compound & space group & system & method & remark & result & expt. \\
\hline
monoclinic TiZrGe$_2$O$_8$ & P2/c & 2:2 superlattice & G0W0+BSE & - & binding energy of the lowest Q = 0 exciton 0.843 eV; n at 589 nm including e–h interaction 2.245 & - \\
LiNbO3-type MgSiO$_3$ & - & - & HSE06+BSE & - & binding energy of the lowest Q = 0 exciton 0.570 eV; energy of the first bright exciton 7.013 eV; n at 589 nm including e–h interaction 1.816 & MgSiO3 (enstatite): refractive index 1.65 (approximate average index) \\
NaBO2 & C2/c & on the lattice of AgBO2 & HSE06+BSE & - & binding energy of the lowest Q = 0 exciton 1.446 eV; n at 589 nm including e–h interaction 1.538 & unstrained NaBO2 (R-3c): refractive index 1.461 (at 589 nm, least principal value) \\
rhombohedral AgNO$_3$ & R$\bar{3}$c & under +1.5% shear between [0001] and [11$\bar{2}$0] & HSE06+BSE & - & binding energy of the lowest Q = 0 exciton 1.451 eV; energy of the first bright exciton 2.812 eV & - \\
LiSiNO & R3m & - & HSE06+BSE & - & binding energy of the lowest Q = 0 exciton 0.758 eV; energy of the first bright exciton 5.551 eV; n at 589 nm including e–h interaction 1.899 & - \\
trigonal ZrAs$_2$O$_6$F$_2$ & P$\bar{3}$m1 & +2.4% strain applied along the [0001] axis & G0W0+BSE & - & binding energy of the lowest Q = 0 exciton 1.355 eV; energy of the first bright exciton 6.573 eV; n at 589 nm including e–h interaction 1.683 & - \\
C8H9NOS & P-1 & at 4.5 GPa & G0W0+BSE & - & binding energy of the lowest Q = 0 exciton 1.440 eV; n at 589 nm including e–h interaction 1.965 & - \\
triclinic H$_3$Se$_2$ & P1 & - & HSE06+BSE & - & binding energy of the lowest Q = 0 exciton 1.885 eV; energy of the first bright exciton 3.223 eV & - \\
B2Cl3I3 & P-6 & at 1.5 GPa & HSE06+BSE & - & binding energy of the lowest Q = 0 exciton 1.607 eV & - \\
tetragonal SbH$_4$Br & P4/nmm & - & HSE06+BSE & - & binding energy of the lowest Q = 0 exciton 0.346 eV; n at 589 nm including e–h interaction 2.280 & - \\
LiHBrI & Pm & - & HSE06+BSE & - & binding energy of the lowest Q = 0 exciton 0.617 eV; energy of the first bright exciton 4.054 eV; n at 589 nm including e–h interaction 2.073 & - \\
monoclinic SnCaP$_2$O$_8$ & C2/m & - & HSE06+BSE & - & binding energy of the lowest Q = 0 exciton 1.092 eV; n at 589 nm including e–h interaction 1.694 & - \\
CBr3F3Ge & C2/m & at 1 GPa & HSE06+BSE & - & binding energy of the lowest Q = 0 exciton 1.813 eV; energy of the first bright exciton 3.415 eV; n at 589 nm including e–h interaction 1.829 & - \\
Kr & Im-3m & at 1 GPa & HSE06+BSE & - & binding energy of the lowest Q = 0 exciton 1.453 eV; energy of the first bright exciton 7.292 eV; n at 589 nm including e–h interaction 1.575 & Kr (solid, Fm-3m) at ambient pressure: exciton binding energy 1.5 eV (Frenkel exciton ground state), refractive index 1.346 (at 546.1 nm, solid at the triple point) \\
Sr2HfTiO6 & I4/m & - & G0W0+BSE & - & binding energy of the lowest Q = 0 exciton 0.529 eV; n at 589 nm including e–h interaction 2.200 & - \\
orthorhombic SiH$_3$Br & Cmc2$_1$ & under an applied pressure of 3 GPa & evGW+BSE & - & binding energy of the lowest Q = 0 exciton 0.815 eV; energy of the first bright exciton 7.072 eV; n at 589 nm including e–h interaction 1.840 & - \\
monoclinic Nb$_2$Cd$_3$O$_8$ & C2/m & - & HSE06+BSE & - & binding energy of the lowest Q = 0 exciton 0.552 eV; n at 589 nm including e–h interaction 2.105 & - \\
Li7TaO6 & R3 & +1% biaxial strain in the (10-10) plane & G0W0+BSE & - & binding energy of the lowest Q = 0 exciton 1.910 eV; energy of the first bright exciton 5.592 eV; n at 589 nm including e–h interaction 1.876 & - \\
trigonal LuLa$_3$O$_6$ & P3m1 & - & HSE06+BSE & doubtful & binding energy of the lowest Q = 0 exciton 0.592 eV; n at 589 nm including e–h interaction 2.169 & - \\
tetragonal B$_4$CO$_4$ & I$\bar{4}$ & - & HSE06+BSE & - & binding energy of the lowest Q = 0 exciton 0.480 eV; energy of the first bright exciton 6.876 eV; n at 589 nm including e–h interaction 1.954 & - \\
A-type Y$_2$O$_3$ & P$\bar{3}$m1 & under an applied pressure of 8 GPa & HSE06+BSE & - & binding energy of the lowest Q = 0 exciton 0.627 eV; n at 589 nm including e–h interaction 2.200 & Y2O3 (bixbyite, Ia-3) at ambient pressure: refractive index 1.91 (at 589 nm) \\
beta-MoZnO$_4$ & - & - & HSE06+BSE & - & binding energy of the lowest Q = 0 exciton 0.487 eV; energy of the first bright exciton 3.268 eV; reflectivity at 589 nm 17.38 %; optical constant n at 589 nm 2.430 & - \\
β-acetonitrile (C$_2$H$_3$N) & Cmc2$_1$ & under an applied pressure of 2 GPa & G0W0+BSE & - & binding energy of the lowest Q = 0 exciton 3.180 eV; energy of the first bright exciton 7.747 eV; n at 589 nm including e–h interaction 1.585 & - \\
monoclinic C$_3$H$_9$ClSi & P2$_1$/m & - & HSE06+BSE & - & binding energy of the lowest Q = 0 exciton 1.555 eV; energy of the first bright exciton 6.099 eV; n at 589 nm including e–h interaction 1.668 & - \\